GeVTe<sub>3</sub>(001) (No. 2), outermost layer 3 Te, subsurface Ge / r2SCAN+rVV10 / specific surface energy: 0.2 J m-2
tantalum niobium telluride TaNb<sub>2</sub>Te<sub>6</sub> (No. 12), (20-1) surface plane / r2SCAN+D4 / specific surface energy: 0.2 J m-2
YSc2InO (P4/mmm), (101) surface, ending in half a plane of ScInO over YSc / r2SCAN / specific surface energy: 1.2 J m-2
Mg<sub>4</sub>As<sub>2</sub>O(001) (No. 139) / r2SCAN+rVV10 / specific surface energy: 0.9 J m-2
silver cadmium indium sulfide AgCd<sub>2</sub>InS<sub>4</sub> (No. 8), (010) surface plane, outermost layer AgCd<sub>2</sub>InS<sub>4</sub>, subsurface AgCd<sub>2</sub>InS<sub>4</sub> / r2SCAN+rVV10 / specific surface energy: 0.5 J m-2